According to PBEsol+DMFT at 600 K with a fixed double counting, Ti4C3N (R-3m) has a proportion of states on the magnetic ions at the poorer edge of the DMFT band gap, defined as 0 if the gap is absent or set by a broad band of 0.00 %.
According to r²SCAN + SOC, free holes in spinel magnesium scandium sulfide has a thermopower at 300 K for a doping level of 1e+18 cm⁻³ of 570 μV/K, a thermopower at 300 K for a doping level of 1e+19 cm⁻³ of 374 μV/K, a thermopower at 300 K for a doping level of 1e+20 cm⁻³ of 193 μV/K and a thermopower at 300 K for a doping level of 1e+21 cm⁻³ of 75 μV/K.
At the r²SCAN level, a neutral tin-on-lead antisite defect (site 1 of 2) in Pb3SnS4 (Pmn21) (32-atom cell, from the pure elements) shows a defect formation enthalpy ΔH_f of 0.51 eV.
At the r²SCAN level, Pd2CuAgAu4 (P4/mmm) shows a palladium 4d occupation number per atom of 9.5, an occupied Pd 4d band center relative to the Fermi level of -2.22 eV, a copper 3d occupation number per atom of 9.8, an occupied Cu 3d band center relative to the Fermi level of -2.20 eV, a silver 4d occupation number per atom of 9.8 and an occupied Ag 4d band center relative to the Fermi level of -4.45 eV.
At the r²SCAN level, Ag2RhHfO5 (P1) shows a calculated density of 8.25 g cm⁻³, an E_hull (compound itself excluded from the hull) of 72 meV/atom, a cohesive energy of 5.09 eV atom⁻¹ and a total DOS at the Fermi energy of 0.16 per eV per atom.
According to GGA-PBEsol, NaAuF6 (R-3m) (at 1.5 GPa) (remark: doubtful: two programs disagree under PBEsol; without LO-TO splitting) has an ω_max(Γ) of 628 cm⁻¹.
According to r²SCAN+U, Ba2CoWO6 (Fm-3m) (at 600 K) has a median mean free path of heat-carrying phonons of 10 nm, a thermal-conductivity-weighted median phonon group velocity of 2.6 km/s and a median lifetime of heat-carrying phonons of 4.0 ps.
At the r²SCAN level, KNaSeO4 (I-4) shows a V/N of 20.4 Å³/atom.
According to r²SCAN, the (011) surface plane of KAgCO3 (potassium silver carbonate) (Ibca) has a surface formation energy of 0.30 J/m2.
According to r²SCAN+U+rVV10, Tl2SrMnCl6 (R-3) has an energy above the hull (EAH) of 46 meV/atom, a calculated density of 4.45 g cm⁻³ and a formation energy per atom including spin-orbit coupling of -1.749 eV atom⁻¹.
At the r²SCAN+rVV10 level, SnGe2Te2Se (Cmc21) (remark: elastically unstable) shows a C11 of 56.2 GPa, a C12 of 12.3 GPa, a C13 of -0.4 GPa, a C22 of 23.3 GPa, a C23 of -2.5 GPa and a C33 of 66.5 GPa.
At the r²SCAN+U level, MgTi8O16 (P1) shows a Bader partial charge averaged over Mg sites of 1.74 e, a Bader partial charge averaged over Ti sites of 2.30 e and a Bader partial charge averaged over O sites of -1.26 e.